Simulation summary

When BaVF₆ in R3̄m, rhombohedral is calculated with optB86b-vdW (remark: another spin order may be lower), the magnetic moment is 1.00 μB/formula unit.
We ran DFT-r2SCAN on HfTiCuAl₅ in Pmm2, orthorhombic and found that its magnetic moment is 0.00 μB/formula unit.